Computed values

We ran PBEsol, harmonic, at constant volume on Hf5ZrC4 [C2/m] and found that its harmonic Cv(298 K) from PBEsol is 199 J/(mol K).
We ran PBEsol, harmonic, at constant volume on orthorhombic MgAl2SiN4 [#31] and found that its harmonic Cv(298 K) from PBEsol is 122.4 J/(mol K).
We ran PBEsol, harmonic, at constant volume on tetragonal Rh4Zn3Sn [#123] (element: Zn) and found that its harmonic Cv(298 K) from PBEsol is 188.0 J/(mol K).
We ran PBEsol, harmonic, at constant volume on Ba2ScSbO6 [Fm-3m] and found that its harmonic Cv(298 K) from PBEsol is 204 J/(mol K).
When Cu3TaTe4 [P-43m] (element: Te) is calculated with PBEsol, harmonic, at constant volume, the harmonic Cv(298 K) from PBEsol is 192.0 J/(mol K).
We ran PBEsol, harmonic, at constant volume on rhombohedral ordered PbTe0.5Se0.5 [#166] (element: Te) and found that its harmonic Cv(298 K) from PBEsol is 49.2 J/(mol K).
We ran PBEsol, harmonic, at constant volume on monoclinic ordered Hf0.5Zr2.5N2 [#12] and found that its harmonic Cv(298 K) from PBEsol is 102.0 J/(mol K).
We ran PBEsol, harmonic, at constant volume on tetragonal LiCe4S5 [#87] (element: Li) (remark: relaxed again to a volume 9% smaller than its try's) and found that its harmonic Cv(298 K) from PBEsol is 231 J/(mol K).
When rhombohedral Co4Be2Ge3 [#166] is calculated with PBEsol, harmonic, at constant volume, the harmonic Cv(298 K) from PBEsol is 196.2 J/(mol K).
When wakefieldite (yttrium orthovanadate) (YVO4) (element: V) is calculated with PBEsol, harmonic, at constant volume, the harmonic Cv(298 K) from PBEsol is 111.6 J/(mol K). Experimentally, YVO4 (I41/amd) has a heat capacity of 115 J/(mol K) (zircon, 298 K).
When NaF [Pm-3m] is calculated with PBEsol, harmonic, at constant volume, the harmonic Cv(298 K) from PBEsol is 46.0 J/(mol K). In experiments on NaF (Fm-3m), the heat capacity is 46.8 J/(mol K) (298 K).
When orthorhombic FeZn2 [#63] is calculated with PBEsol, harmonic, at constant volume, the harmonic Cv(298 K) from PBEsol is 70.5 J/(mol K).